Crystal  Symmetry  Theory  Remark  ΔEf [eV per atom]
trigonal Pb2SrTe3  P-3m1  MS2  doubtful: it includes the strain energy of another functional's geometry  -0.82